{"compound": "Bi₆O₈S", "space_group": "R3̄", "method": "r2SCAN", "G-modulus [GPa]": 22.2, "elastic modulus [GPa]": 47.2, "Poisson's coefficient ν": 0.06, "D_calc [g/cm3]": 8.37, "K [GPa]": 18.0, "A^U": 0.65}
{"compound": "Ac2PuO6", "space_group": "Pnnm", "method": "r2SCAN", "G-modulus [GPa]": 18, "elastic modulus [GPa]": 50}
{"compound": "Al₂ZnO₄ spinel", "method": "r2SCAN+U", "G-modulus [GPa]": 110, "elastic modulus [GPa]": 281, "experimental value": "shear modulus = 95.1 GPa (gahnite, Voigt-Reuss-Hill average, Brillouin scattering), Young's modulus = 242 GPa (spinel, ceramic, fully dense)"}
{"compound": "YbNiAl", "space_group": "P-62m", "method": "r2SCAN", "G-modulus [GPa]": 34.5, "elastic modulus [GPa]": 91.6, "Poisson's coefficient ν": 0.33, "D_calc [g/cm3]": 8.18, "K [GPa]": 88.1, "A^U": 1.1}
{"compound": "V₄O₅F₇", "space_group": "P1", "method": "r2SCAN+U", "G-modulus [GPa]": 48.9, "elastic modulus [GPa]": 99.5, "Poisson's coefficient ν": 0.02, "D_calc [g/cm3]": 3.51, "K [GPa]": 28.5, "A^U": 1.9}
{"compound": "SrWN₃ (strontium tungsten nitride)", "space_group": "P1", "method": "r2SCAN", "G-modulus [GPa]": 60, "elastic modulus [GPa]": 154}
{"compound": "NH₄FePO₄·H₂O", "space_group": "Pc", "method": "r2SCAN+U+rVV10", "G-modulus [GPa]": 21.0, "elastic modulus [GPa]": 56.0, "Poisson's coefficient ν": 0.33, "D_calc [g/cm3]": 2.63, "K [GPa]": 52.5, "A^U": 0.63, "experimental value": "NH4FePO4(H2O) (orthorhombic, Pmn21): density = 2.57 g/cm³"}
{"compound": "B2 CuZr", "method": "r2SCAN", "G-modulus [GPa]": 40, "elastic modulus [GPa]": 109, "experimental value": "CuZr (amorphous): shear modulus = 31.25 GPa (metallic glass), Young's modulus = 85.3 GPa (293 K)"}
{"compound": "HgScC₂O₆", "space_group": "P1̄", "method": "r2SCAN", "G-modulus [GPa]": 33.4, "elastic modulus [GPa]": 87.8, "Poisson's coefficient ν": 0.32, "D_calc [g/cm3]": 4.94, "K [GPa]": 68.0, "A^U": 2.6}
{"compound": "Ga2CrVO6", "space_group": "R3", "method": "r2SCAN+U", "G-modulus [GPa]": 76.2, "elastic modulus [GPa]": 206, "Poisson's coefficient ν": 0.35, "D_calc [g/cm3]": 5.70, "K [GPa]": 228, "A^U": 1.1}
{"compound": "LiAl4O5(OH)3", "space_group": "Pm", "method": "r2SCAN", "G-modulus [GPa]": 112, "elastic modulus [GPa]": 271}
{"compound": "NaCr5Se8", "space_group": "C2/m", "method": "r2SCAN", "G-modulus [GPa]": 28.0, "elastic modulus [GPa]": 70.9, "Poisson's coefficient ν": 0.27, "D_calc [g/cm3]": 5.05, "K [GPa]": 49.1, "A^U": 0.54}
{"compound": "Zr₂TiB₆ (zirconium titanium boride)", "space_group": "Pbam", "method": "r2SCAN", "G-modulus [GPa]": 222, "elastic modulus [GPa]": 507}
{"compound": "GaIrS (gallium iridium sulfide)", "space_group": "Pmn2₁", "method": "r2SCAN", "G-modulus [GPa]": 89.8, "elastic modulus [GPa]": 223, "Poisson's coefficient ν": 0.24, "D_calc [g/cm3]": 9.99, "K [GPa]": 141, "A^U": 0.36}
{"compound": "Li2ZnCl4", "space_group": "Fd-3m", "method": "r2SCAN", "G-modulus [GPa]": 17.6, "elastic modulus [GPa]": 45.3, "Poisson's coefficient ν": 0.29, "D_calc [g/cm3]": 2.67, "K [GPa]": 36.1, "A^U": 0.67}
{"compound": "Y₈PdGa₂ intermetallic", "space_group": "C2/m", "method": "r2SCAN", "G-modulus [GPa]": 23.5, "elastic modulus [GPa]": 61.6, "Poisson's coefficient ν": 0.31, "D_calc [g/cm3]": 5.31, "K [GPa]": 54.4, "A^U": 1.6}
{"compound": "CaIr2GeSi", "space_group": "I4mm", "method": "r2SCAN", "G-modulus [GPa]": 87.9, "elastic modulus [GPa]": 218, "Poisson's coefficient ν": 0.24, "D_calc [g/cm3]": 10.1, "K [GPa]": 138, "A^U": 0.23}
{"compound": "CaLa3Y3", "space_group": "P-1", "method": "r2SCAN", "G-modulus [GPa]": 17.3, "elastic modulus [GPa]": 43.0, "Poisson's coefficient ν": 0.24, "D_calc [g/cm3]": 4.66, "K [GPa]": 28.0, "A^U": 0.17}
{"compound": "Nowotny–Juza MgLiAs", "method": "r2SCAN", "G-modulus [GPa]": 41, "elastic modulus [GPa]": 97}
{"compound": "CuEuSeF", "space_group": "P4/nmm", "method": "r2SCAN", "G-modulus [GPa]": 28.7, "elastic modulus [GPa]": 75.6, "Poisson's coefficient ν": 0.32, "D_calc [g/cm3]": 7.35, "K [GPa]": 68.4, "A^U": 0.37}
{"compound": "W3Ni3BP2", "space_group": "P-62m", "method": "r2SCAN", "G-modulus [GPa]": 107, "elastic modulus [GPa]": 286}
{"compound": "Hf₃ZrN₄ (hafnium zirconium nitride)", "space_group": "Pm3̄m", "method": "r2SCAN", "G-modulus [GPa]": 165, "elastic modulus [GPa]": 413}
{"compound": "Hf4ZnGaN2", "space_group": "P-6m2", "method": "r2SCAN", "G-modulus [GPa]": 105, "elastic modulus [GPa]": 259, "Poisson's coefficient ν": 0.23, "D_calc [g/cm3]": 11.8, "K [GPa]": 163, "A^U": 0.10}
{"compound": "HfP₂Se₆", "space_group": "R3", "method": "r2SCAN+rVV10", "G-modulus [GPa]": 13.5, "elastic modulus [GPa]": 32.7, "Poisson's coefficient ν": 0.21, "D_calc [g/cm3]": 4.91, "K [GPa]": 16.7, "A^U": 1.9}